Crystal; Space group; System; Method; Remark; Result; expt.
Ir2Pt7B; R3m; -; r²SCAN; -; ΔHf -0.06 eV per atom; -
ZrTiGe; R3m; -; GGA-PBEsol; -; "DOS within ~0.2 eV of EF 0.500 states/eV per atom; average electron speed at the Fermi level 2.220 10⁵ m/s; G_Hill 32.61 GPa; E_Hill 88.61 GPa; elastic constant C11 119.6 GPa; elastic constant C12 92.87 GPa"; -
NaCl-type lithium iodide; -; pressurized to 1 GPa; DFT-LDA; -; calculated min. direct gap 4.221 eV; LiI (rock salt, Fm-3m) at ambient pressure: band gap 6.1 eV (mostly low-temperature values)
tetragonal Mo2Ta; I4/mmm; with the lattice vectors of WMo2; AM05; -; DOS within ~0.2 eV of EF 0.411 states/eV per atom; -
orthorhombic In10Rh2ZrCa; Pmmm; uniaxial strain ε = -3.6% along [001]; GGA-PBE; -; "DOS within ~0.4 eV of EF 0.409 states/eV per atom; energy relative to the unstrained structure 8.570 meV atom⁻¹; σ (uniaxial, tension positive) -3.356 GPa"; -
monoclinic K2Tl4C3O9; Cm; -; r²SCAN; -; "mass density 5.21 g cm⁻³; E_hull (compound itself excluded from the hull) 26 meV atom⁻¹; E_coh per atom 4.68 eV per atom"; -
orthorhombic Ga2PdY; Cmcm; -; r²SCAN; -; "solar-weighted absorptance of a planar surface 44 %; Q_LSP (−ε′/ε″) at 633 nm 0.08; reflectance (633 nm) 54 %; visible light transmittance of a film 10 nm thick 27 %; ΔR between polarizations at 633 nm 17 points; ⟨ε2^inter⟩ (λ = 800–2500 nm) 27.7"; -
trigonal GeSSe; P3m1; nanosheet, 2-layer-thick film; PBEsol+D3(BJ); -; energy of cleavage 0.59 J m-2; -
orthorhombic NbHf2CN2; Pmm2; -; GGA-PBEsol; -; DOS within ~0.4 eV of EF 0.295 states/eV per atom; -
antiperovskite SnBa3O(211); Pm-3m; -; r²SCAN+rVV10; -; electron work function 2.16 eV; -
tetragonal Sr2K4As2O; I4/mmm; -; r²SCAN+rVV10; -; mean atomic volume 26.6 Å^3/atom; -
rhombohedral SnCdS2; R3m; uniaxial strain ε = +0.75% along [1-100]; PBE+D3(BJ); doubtful; static dielectric constant κ 13.6; -
tetragonal magnesium nitride chloride (Mg2NCl); P4/nmm; -; r²SCAN; -; "mass density 2.49 g cm⁻³; E_hull (compound itself excluded from the hull) 154 meV atom⁻¹; E_coh per atom 3.61 eV per atom"; -
sphalerite-type cadmium selenide; -; -; GGA-PBEsol; doubtful; directionally averaged linear coefficient of thermal expansion (CTE) at 300 K 3.600 ×10⁻⁶ K⁻¹; CdSe (P63mc): linear thermal expansion coefficient 3.8 10⁻⁶/K (300 K)
rhombohedral Au3P2; R-3m; -; r²SCAN; -; magnetic moment 0.00 μB per atom; -
ZB indium(III) phosphide; -; pressurized to 6 GPa; DFT-LDA; -; bulk modulus 97 GPa; InP (zincblende, F-43m) at ambient pressure: bulk modulus 71.1 GPa (300 K, derived from measured elastic constants, ultrasonic wave velocity)